## TiNi2Ir (P4/mmm)
r2SCAN results
color coordinate L*: 86
CIELAB a* (+ red, − green): -1
CIELAB b*: 0.00
metric chroma C*ab: 1

## Li4Y3VO8 (No. 5)
r2SCAN+U results
occupation n_4d per Y atom: 1.3
mean energy of the filled yttrium 4d states measured from the valence band edge: -4.15 eV
occupation n_3d per V atom: 3.1
mean energy of the filled vanadium 3d states measured from the valence band edge: -2.13 eV
occupation n_2p per O atom: 5.1
mean energy of the filled oxygen 2p states measured from the valence band edge: -3.53 eV

## Eu2Te4O11 (No. 15)
r2SCAN results
electron effective mass for density of states calculations: 21 m0
effective density of states for electrons at room temperature: 2.5e+21 cm^-3
E(next same-spin CB) − E(lowest CB): 0.00 eV
energy offset to the CBM of the other spin channel: 3.44 eV
hole effective mass: 3.8 m0
hole density-of-states effective mass: 2.3 m0

## alpha-FeC2O4·2H2O
r2SCAN+U+rVV10 results
electron effective mass m*: 4.00 m0